Compound  Space group  Method  Remark  Result
tetragonal Nb₂Te  No. 129  r2SCAN+rVV10  -  unit cell volume (6 atoms) 129.5 Å³
orthorhombic Ag₂CuSn  No. 25  PW91  -  unit cell volume 144.2 Å³; number of atoms in the cell 8; volume per atom 18.03 Å³
cubic double perovskite BaBiO₃  -  r²SCAN  -  unit cell volume (40 atoms) 669.2 Å³; volume per atom 16.73 Å³
orthorhombic Mn₂Pt₅Al  No. 65  r²SCAN  -  unit cell volume (16 atoms) 237.0 Å³; volume per atom 14.81 Å³
tetragonal Ba₂LaCu₂TaO₈  No. 123  r²SCAN  -  unit cell volume (Z = 1) 190.3 Å³
LiNbO3-type LiTaO₃  -  SevenNet-0 (machine-learned potential)  -  unit cell volume (hexagonal axes) 326.5 Å³; number of atoms in the cell 30
monoclinic B₂₂P₄S₃  No. 12  r²SCAN  -  unit cell volume (116 atoms) 1163 Å³
hexagonal Cu₂S  No. 194  HSE06+D3  -  unit cell volume 85.20 Å³; number of formula units Z 2
orthorhombic Pd₆CoAl₂  No. 69  r2SCAN+rVV10  not the ground state  unit cell volume 505.5 Å³; number of formula units Z 4
hexagonal ScAu₅  No. 189  GGA-PBEsol  -  unit cell volume 104.0 Å³; number of atoms in the cell 6
orthorhombic Ti₃Se  No. 63  MACE-MPA-0 (machine-learned potential)  -  unit cell volume (16 atoms) 262.7 Å³
tetragonal BaLaO  No. 129  r2SCAN+rVV10  -  unit cell volume (Z = 2) 230.2 Å³
monoclinic ZrHfO₄  No. 13  r2SCAN+D3(BJ)-ATM  -  unit cell volume 169.5 Å³; number of formula units Z 2; volume per atom 14.12 Å³
monoclinic Y₂AsTe  No. 12  GGA-PBEsol  -  unit cell volume 207.4 Å³; number of formula units Z 2
rhombohedral KYSe₂  No. 166  vdW-DF-C09  -  unit cell volume (hexagonal axes, Z = 3) 337.2 Å³
orthorhombic CsCNS  No. 62  GGA-PBEsol  -  unit cell volume 409.8 Å³; number of atoms in the cell 16
cubic Pd₁₅Al₁₆  No. 225  r²SCAN  -  unit cell volume 1798 Å³; number of atoms in the cell 124; volume per atom 14.50 Å³
orthorhombic TiIr  No. 65  HSE  -  unit cell volume (8 atoms) 117.7 Å³
monoclinic VMo₂NbO₈  No. 10  PET-MAD-S 1.6 (machine-learned potential)  -  unit cell volume (Z = 1) 129.8 Å³
monoclinic Zr₆C₃N₂  No. 12  r²SCAN  -  unit cell volume 305.1 Å³; number of atoms in the cell 22; volume per atom 13.87 Å³
monoclinic HfNiSi₃  No. 10  GGA-PBEsol  -  unit cell volume (Z = 2) 145.6 Å³
monoclinic KLaGeS₄  No. 4  r²SCAN  -  unit cell volume 379.8 Å³; number of atoms in the cell 14
orthorhombic BaLaZnAmO₅  No. 69  r²SCAN  -  unit cell volume (Z = 8) 1076 Å³
monoclinic NaScAl₄  No. 6  GGA-PBEsol  -  unit cell volume 114.6 Å³; number of atoms in the cell 6